Within HSE06, the Sr 3d5/2 XPS peak of orthorhombic SrV<sub>3</sub>O<sub>7</sub> (Pnma) is found to have a BE relative to the VBM of 130.76 eV. The Ag 3d5/2 XPS peak of orthorhombic Ag<sub>2</sub>CdGeS<sub>4</sub> (Pmn2<sub>1</sub>) was studied in HSE06, where its BE relative to the VBM equals 364.92 eV. The Mg 2p XPS peak of cubic MgZn<sub>7</sub>Se<sub>8</sub> (F-43m) (reference: magnesium, in space group 194) was studied in r2SCAN, where its BE relative to the VBM equals 49.30 eV, its core-level binding energy shift equals -0.20 eV, its ΔBE (initial-state contribution) equals -1.38 eV and its screening contribution to ΔE<sub>B</sub> equals 1.18 eV. The Bi 4f7/2 XPS peak of orthorhombic Bi<sub>2</sub>GeO<sub>5</sub> (Cmc2<sub>1</sub>) was studied in HSE06, where its BE relative to the VBM equals 155.28 eV. The W 4f XPS peak of tetragonal tungsten trioxide (P4/nmm) (reference: tungsten, in space group 229) was studied in r2SCAN, where its BE relative to the VBM equals 33.45 eV, its core-level binding energy shift equals 2.05 eV, its ΔBE (initial-state contribution) equals 0.68 eV and its screening contribution to ΔE<sub>B</sub> equals 1.37 eV. Within r2SCAN, the K 2p XPS peak of monoclinic KInO (C2/m) (reference: potassium, in space group 229) is found to have a BE relative to the VBM of 293.58 eV, a core-level binding energy shift of -1.02 eV, a ΔBE (initial-state contribution) of -1.62 eV and a screening contribution to ΔE<sub>B</sub> of 0.60 eV. Within HSE06, the O 1s XPS peak of rhombohedral PZT 50/50 (R3m) is found to have a BE relative to the VBM of 526.71 eV. Within r2SCAN, the Ti 2p XPS peak of tetragonal lead titanate (P4mm) (reference: titanium, in space group 194) is found to have a BE relative to the VBM of 455.76 eV, a core-level binding energy shift of 1.96 eV, a ΔBE (initial-state contribution) of 0.16 eV and a screening contribution to ΔE<sub>B</sub> of 1.80 eV. The O 1s XPS peak of zinc silicate phase III (reference: IrO2, in space group 136) was studied in r2SCAN, where its BE relative to the VBM equals 529.21 eV, its core-level binding energy shift equals -0.79 eV, its ΔBE (initial-state contribution) equals -3.23 eV and its screening contribution to ΔE<sub>B</sub> equals 2.44 eV. Within r2SCAN, the Sc 2p XPS peak of thortveitite-type scandium disilicate (reference: scandium, in space group 194) is found to have a BE relative to the VBM of 399.18 eV, a core-level binding energy shift of 0.88 eV, a ΔBE (initial-state contribution) of -2.09 eV and a screening contribution to ΔE<sub>B</sub> of 2.97 eV. Within r2SCAN, the O 1s XPS peak of fresnoite (Ba<sub>2</sub>TiSi<sub>2</sub>O<sub>8</sub>) (reference: IrO2, in space group 136) is found to have a BE relative to the VBM of 528.37 eV, a core-level binding energy shift of -1.63 eV, a ΔBE (initial-state contribution) of -3.93 eV and a screening contribution to ΔE<sub>B</sub> of 2.29 eV. Within r2SCAN, the Mo 3d XPS peak of 2H-molybdenum disulfide (reference: molybdenum, in space group 229) is found to have a BE relative to the VBM of 228.69 eV, a core-level binding energy shift of 0.79 eV, a ΔBE (initial-state contribution) of 0.52 eV and a screening contribution to ΔE<sub>B</sub> of 0.27 eV. Within r2SCAN, the S 2p XPS peak of monoclinic Ag<sub>2</sub>In<sub>2</sub>SeS<sub>3</sub> (C2) (reference: 2H-TaS2, in space group 194) is found to have a BE relative to the VBM of 161.37 eV, a core-level binding energy shift of 0.56 eV, a ΔBE (initial-state contribution) of 0.14 eV and a screening contribution to ΔE<sub>B</sub> of 0.42 eV. The Y 3d5/2 core level of Ba3Y4O9 (R32) was studied in HSE06, where its BE relative to the VBM equals 152.70 eV. Within HSE06, the Nb 3d5/2 core level of Sr5Nb4O15 (P-3c1) is found to have a BE relative to the VBM of 202.79 eV.